Computed values

Calculations on MgB9N (R-3m) with r2SCAN yield an average total dielectric constant (electronic + ionic) of 14.7, an average polar optical phonon energy ħω_po of 33 meV and a mean phonon energy of 86 meV.